InMnLa3S7 (P6_3), at 600 kelvin by r2SCAN meta-GGA => lattice thermal conductivity along the a axis within a single 100 nm grain 0.61 W/m·K, κL along b in a single 100 nm grain 0.61 W/m·K, lattice contribution to the thermal conductivity along c within one grain of size 100 nm 0.83 W/m·K
Zn2GaSbO6 (R3), at 600 K by r2SCAN meta-GGA => lattice thermal conductivity along the a axis within a single 100 nm grain 2.8 W/m·K, κL along b in a single 100 nm grain 2.8 W/m·K, lattice contribution to the thermal conductivity along c within one grain of size 100 nm 2.7 W/m·K
Ru3SrO9 (P2_1/m), at 600 kelvin by r2SCAN meta-GGA => lattice thermal conductivity along the a axis within a single 100 nm grain 2.4 W/m·K, κL along b in a single 100 nm grain 4.2 W/m·K, lattice contribution to the thermal conductivity along c within one grain of size 100 nm 2.3 W/m·K
BiGeSbO6 (P312), at 300 kelvin by r2SCAN meta-GGA => lattice thermal conductivity along the a axis within a single 100 nm grain 5.2 W/m·K, κL along b in a single 100 nm grain 5.2 W/m·K, lattice contribution to the thermal conductivity along c within one grain of size 100 nm 3.6 W/m·K
Mn2Ge3O8 (C2/m), at 600 kelvin by r2SCAN+U => lattice thermal conductivity along the a axis within a single 100 nm grain 3.3 W/m·K, κL along b in a single 100 nm grain 4.5 W/m·K, lattice contribution to the thermal conductivity along c within one grain of size 100 nm 4.9 W/m·K
IrP2 (P2_1/c), at 600 kelvin by r2SCAN meta-GGA => lattice thermal conductivity along the a axis within a single 100 nm grain 9.8 W/m·K, κL along b in a single 100 nm grain 12 W/m·K, lattice contribution to the thermal conductivity along c within one grain of size 100 nm 11 W/m·K
GaMgON (Pca2_1), at 300 kelvin by r2SCAN meta-GGA => lattice thermal conductivity along the a axis within a single 100 nm grain 22 W/m·K, κL along b in a single 100 nm grain 16 W/m·K, lattice contribution to the thermal conductivity along c within one grain of size 100 nm 30 W/m·K
HfSrGe2O7 (C2), at 300 kelvin by r2SCAN meta-GGA => lattice thermal conductivity along the a axis within a single 100 nm grain 2.6 W/m·K, κL along b in a single 100 nm grain 1.7 W/m·K, lattice contribution to the thermal conductivity along c within one grain of size 100 nm 2.9 W/m·K
ZrO2 (Pnma), at 300 kelvin by r2SCAN meta-GGA => lattice thermal conductivity along the a axis within a single 100 nm grain 6.7 W/m·K, κL along b in a single 100 nm grain 11 W/m·K, lattice contribution to the thermal conductivity along c within one grain of size 100 nm 9.3 W/m·K
Nd2CoPtO6 (P21/c), at 300 K by r2SCAN+U => lattice thermal conductivity along the a axis within a single 100 nm grain 3.5 W/m·K, κL along b in a single 100 nm grain 3.5 W/m·K, lattice contribution to the thermal conductivity along c within one grain of size 100 nm 4.0 W/m·K
InZnAsTe (R3m), at 600 kelvin by r2SCAN+rVV10 => lattice thermal conductivity along the a axis within a single 100 nm grain 3.2 W/m·K, κL along b in a single 100 nm grain 3.2 W/m·K, lattice contribution to the thermal conductivity along c within one grain of size 100 nm 2.5 W/m·K
ZrMnBa2Se5 (Cmc2_1), at 300 kelvin by r2SCAN+rVV10 => lattice thermal conductivity along the a axis within a single 100 nm grain 1.7 W/m·K, κL along b in a single 100 nm grain 0.60 W/m·K, lattice contribution to the thermal conductivity along c within one grain of size 100 nm 0.70 W/m·K
Co2AsO4Cl (P2_1/m), at 300 kelvin by r2SCAN+U => lattice thermal conductivity along the a axis within a single 100 nm grain 3.1 W/m·K, κL along b in a single 100 nm grain 3.3 W/m·K, lattice contribution to the thermal conductivity along c within one grain of size 100 nm 1.7 W/m·K
ZnCaSrP2 (Cmc2_1), at 300 kelvin by r2SCAN meta-GGA => lattice thermal conductivity along the a axis within a single 100 nm grain 3.1 W/m·K, κL along b in a single 100 nm grain 0.79 W/m·K, lattice contribution to the thermal conductivity along c within one grain of size 100 nm 1.4 W/m·K
alpha-YSF (P4/nmm), at 600 K by r2SCAN meta-GGA => lattice thermal conductivity along the a axis within a single 100 nm grain 2.5 W/m·K, κL along b in a single 100 nm grain 2.5 W/m·K, lattice contribution to the thermal conductivity along c within one grain of size 100 nm 2.0 W/m·K